Calculated properties

ZrS (P4/nmm); r2SCAN meta-GGA; contrast of the reflectance between polarisations at 633 nm: 32 points; mean ε2 of the transitions between bands from 800 to 2500 nm: 16.7; mean absorption of a small sphere in water from 700 to 1350 nm: 4.5 μm² per μm³; mean absorption of a small sphere in water from 400 to 700 nm: 26.0 μm² per μm³